Calculated properties

tetragonal TaGa (P4/mmm) by PBE → conventional cell volume 33.38 Å³, number of formula units Z 1